Calculated properties

Within r2SCAN+rVV10 shifted to the HSE06 gap, C7H5ClN4 (P-1, #2) is found to have a refractive index at 589 nm (nearly perpendicular to the ac plane) of 1.53, a refractive index at 589 nm (at 10° from a) of 1.89 and a refractive index at 589 nm (nearly perpendicular to the ab plane) of 2.18.
Within r2SCAN, TlCu3S3 (Pm-3n, #223) is found to have a shear modulus of 9 GPa and a Young's modulus of 25 GPa.
Within r2SCAN, TiTa2NbB4 (Pmm2) is found to have a states at the Fermi level per eV per atom of its element (Ti 3d) of 0.45, a states at the Fermi level per eV per atom of its element (Ta 5d) of 0.36, a states at the Fermi level per eV per atom of its element (Nb 4d) of 0.45 and a states at the Fermi level per eV per atom of its element (B 2p) of 0.043.
The (110) surface plane of VCo3 (Pm-3m, #221) (top layer VCo, then 2 Co and, on the other side, top layer 2 Co, then VCo) was studied in r2SCAN, where its mean surface energy equals 2.83 J/m² and its mean tensile surface stress averaged over directions equals 0.6 N/m.
Within r2SCAN, TiMnCo2Rh2Al2 (P-4m2, #115) is found to have a colour CIELAB (L*) of 78, a colour CIELAB (a*) of -1, a colour CIELAB (b*) of -2 and a colour CIELAB (C*) of 2.
La3PuO7 (Cmcm, #63) was studied in r2SCAN, where its sizes of spin moments (with spin-orbit coupling, Pu) equals 2.57 μB.
Within r2SCAN, γ-Y2Si2O7 is found to have a mean Bader charge (Y) of 2.31 e, a mean Bader charge (Si) of 3.33 e and a mean Bader charge (O) of -1.61 e.
CaCo2SbN (Cmcm, #63) was studied in r2SCAN, where its states at the Fermi level per eV per atom of its element (Ca 3d) equals 0.060, its states at the Fermi level per eV per atom of its element (Co 3d) equals 0.38, its states at the Fermi level per eV per atom of its element (Sb 5s) equals 0.004, its states at the Fermi level per eV per atom of its element (Sb 5p) equals 0.11 and its states at the Fermi level per eV per atom of its element (N 2p) equals 0.16.
Within r2SCAN, Rh2CoSb (I4/mmm) is found to have a field gradient Vzz (Sb) of -6.53 ×10²¹ V/m², a field gradient's asymmetry (Sb) of 0.00, a quadrupole coupling size (Sb) of 85.8 MHz and a highest NQR line (Sb) of 25.7 MHz.
Rb6TeO6 (R-3, #148) was studied in r2SCAN, where its elastic constant (C11) equals 50.6 GPa, its elastic constant (C12) equals 14.7 GPa, its elastic constant (C13) equals 17.5 GPa, its elastic constant (C33) equals 27.6 GPa, its elastic constant (C44) equals 21.0 GPa and its elastic constant (C14) equals 8.2 GPa.
Within DD-r2SCANH, HgZn4Te5 (P3m1, #156) is found to have a calculated smallest direct gap of 1.378 eV.
Ba2SrMoO6 (P21/c, #14) was studied in r2SCAN, where its electrons per atom (filled shells, Ba 5p) equals 5.9, its band centre from the valence band top (filled shells, Ba 5p) equals -10.70 eV, its electrons per atom (filled shells, Mo 4d) equals 3.3, its band centre from the valence band top (filled shells, Mo 4d) equals -3.71 eV, its electrons per atom (filled shells, O 2p) equals 5.1 and its band centre from the valence band top (filled shells, O 2p) equals -1.60 eV.
The Va(O) defect in Li4SeO5 (C2/c, #15) (Wyckoff position 8f (0.18, 0.33, 0.66)) was studied in r2SCAN with HSE06 band edges (remark: further charges may be stable), where its transition level above valence band (+2/+1) equals 2.20 eV, its transition level below conduction band (+2/+1) equals 2.61 eV, its transition level above valence band (+1/0) equals 2.38 eV and its transition level below conduction band (+1/0) equals 2.43 eV.
Sc4Cu7Be (P-3m1) was studied in r2SCAN, where its magnetic moment equals 0.0 μB/atom.
Within HSE06+D3, AlSBr (Pna21, #33) is found to have a calculated band gap of 4.8 eV.
Within r2SCAN, Fe2GeS4 (Pnma) is found to have a mean Bader basin volume (Fe) of 11.1 Å³, a mean Bader basin volume (Ge) of 13.0 Å³ and a mean Bader basin volume (S) of 23.9 Å³.
Within r2SCAN, Hf4Co7Si6 (Im-3m, #229) is found to have a unscreened plasma energy of free electrons of 1.40 eV, a lowest plasmon of 20.37 eV, a sunlight absorbed by an opaque piece of 46 %, a daylight through a 10 nm film of 21 % and a mean interband ε2 from 800 to 2500 nm of 18.
Within r2SCAN, MoCoAl5 (P4/mmm, #123) is found to have a formation energy of -0.3 eV/atom.
SiSO (I212121, #24) was studied in WC, where its shear modulus (Hill average) equals 27.52 GPa, its Young's modulus (Hill average) equals 65.31 GPa, its Poisson's ratio (Hill average) equals 0.186, its longitudinal speed of sound in a polycrystal equals 5.498 km/s, its transverse speed of sound in a polycrystal equals 3.413 km/s and its elastic Debye temperature equals 428.7 K.
Within HSE06 + spin-orbit coupling, electrons in CaTiO3 (Imma, #74) is found to have a Seebeck coefficient at 900 K (doping 1e+18 per cm³) of -755 μV/K, a Seebeck coefficient at 900 K (doping 1e+19 per cm³) of -557 μV/K, a Seebeck coefficient at 900 K (doping 1e+20 per cm³) of -361 μV/K and a Seebeck coefficient at 900 K (doping 1e+21 per cm³) of -182 μV/K.
Sc5HfRu6 (Immm, #71) was studied in r2SCAN, where its states at the Fermi level equals 0.63 per eV per atom.
BeTe (P-3m1, #164) was studied in r2SCAN+rVV10, where its electron density of states mass equals 2.0 m_e, its effective density of conduction states at 300 K equals 7.3e+19 per cm³, its distance to the next conduction band equals 0.69 eV, its hole mass equals 0.66 m_e, its hole density of states mass equals 1.3 m_e and its effective density of valence states at 300 K equals 3.7e+19 per cm³.
Li3Cu3P2Se8 (I-43m, #217) was studied in a learned potential, on slabs that it relaxed and DFT didn't, where its mean surface energy of the equilibrium shape, from slabs that a learned potential relaxed and DFT didn't equals 0.40 J/m², its share of the equilibrium shape on its main form of face, from slabs that a learned potential relaxed and DFT didn't equals 53 %, its flatness of the equilibrium shape, from slabs that a learned potential relaxed and DFT didn't equals 1, its elongation of the equilibrium shape, from slabs that a learned potential relaxed and DFT didn't equals 1 and its sphericity of the equilibrium shape, from slabs that a learned potential relaxed and DFT didn't equals 0.95.
LaAuS2 (Pnnm) was studied in r2SCAN+rVV10, where its shear modulus equals 18.9 GPa, its Young's modulus equals 50.9 GPa, its Poisson ratio equals 0.35, its density equals 6.59 g/cm³, its hydrostatic bulk modulus equals 53.1 GPa and its universal anisotropy index equals 1.8.
Ta3Ni2Ga (C2/m, #12) was studied in r2SCAN, where its formation energy equals -0.3 eV/atom.
Within r2SCAN, Bi2CrO6 (Aea2, #41) is found to have a highest polar longitudinal frequency of 993 cm-1.
Within r2SCAN, GdSc(BO3)2 (R-3, #148) is found to have a field gradient Vzz (O) of -5.47 ×10²¹ V/m², a field gradient's asymmetry (O) of 0.92, a quadrupole coupling size (O) of 3.38 MHz and a highest NQR line (O) of 0.907 MHz.
Within r2SCAN+rVV10, TaGaSCl4 (C2, #5) is found to have a mean distance from the S site to its 2 nearest neighbours of 2.685 Å.
Within MS1, MgBeGe2P4 (I-4) (remark: doubtful) is found to have an electron effective mass of 0.28 m_e.
ZrSn2S3Se3 (P3m1) (-0.75% uniaxial strain along [11-20]) was studied in sX-LDA, where its volume equals 24 Å³/atom.
Within r2SCAN with HSE06 band edges, crystalline Ru3Os deposited on amorphous Al2O3 (remark: a learned potential made the glass; doubtful) is found to have a hole barrier of 3.764 eV.
CrFe2SnC (C2/m, #12) was studied in r2SCAN, where its states at the Fermi level equals 0.42 per eV per atom.